First-principles data

| Crystal | Symmetry | System | Method | DOS within ~0.2 eV of E_F [states/eV per atom] |
|---|---|---|---|---|
| Ti₃Pd₅ | P4/mmm, no. 123 | at 5 GPa | HSE12s+SOC | 0.484 |